| compound | space group | system | theory | remark | result |
|---|---|---|---|---|---|
| Zn–Al–O glass (28.3 at.% Zn, 17.4 at.% Al and 54.3 at.% O) | - | - | r2SCAN+rVV10 | a learned potential made the glass | material density 4.41 g/cc |
| Lu2OSeF2 | R-3m | on the lattice of La2OSeF2 | HSE | - | lowest optical-branch frequency at the BZ center (negative for an imaginary mode) -64.10 cm^-1 |
| MoB(001)/Mg(101̄0) interface | - | - | r2SCAN+rVV10 | - | ideal work of separation 2.46 J/m2; shortest interatomic distance across the interface 2.19 Å; junction contact potential 1.07 eV |
| HgSeSnTe | P6₃mc | - | vdW-DF | - | computed minimum direct band gap 0.590 eV |
| Al₂Cu₁₅La₂ | R3̄m | - | r²SCAN | - | D_calc 7.82 g/cc; decomposition energy ΔEd (compound minus competing phases) 48 meV per atom; E_coh 4.01 eV atom⁻¹; density of states at the Fermi level 0.56 per eV per atom |
| Ca₂Ga₃Ir₄Ta | C222 | Hg dopant on a Ga site (4-fold site), 1 out of 9 | MACE-MPA-0 (machine-learned potential) | - | substitution energy E_sub 1.91 eV |
| CuO₁₀Si₄Zn | P4/ncc | - | HSE | - | computed minimum direct band gap 4.37 eV |
| vanadium(IV) oxide | Pnma | - | r2SCAN with spin–orbit coupling | - | μ₀M_spin 0.26 T |